At the HSE06 level, Ti₂AgB₂ (Cmmm) shows a cell volume of 118.2 Å³, a number of atoms in the cell of 10 and a volume per atom of 11.82 Å³.